First-principles data

MACE-MPA-0 (machine-learned potential) run on tetragonal SiW [P4/nmm, tetragonal] finished: unit cell volume = 56.79 Å³, number of formula units Z = 2
r2SCAN meta-GGA run on TaP3 [Imm2] finished: unit-cell volume (8 atoms) = 127.9 Å³